crystal & symmetry & method & remark & result \\
\hline
Ca$_3$NbO$_6$ & #14 & r2SCAN & has imaginary modes; may be too low, without LO-TO splitting & phonon cut-off frequency ν$_{max}$ 724 cm^-1 \\
B$_2$AsP & #26 & r2SCAN+rVV10 & - & magnetization M 0.0 Bohr magnetons per atom \\
CsKLi2Sn2S4 & Cm & MACE-MPA-0 (machine-learned potential) & - & softest optical mode frequency at q = 0 (negative if unstable) 19.22 cm^-1 \\
K2Se2P2TeS & P1 & PBEsol & - & ΔE$_f$ -0.5 eV atom⁻¹ \\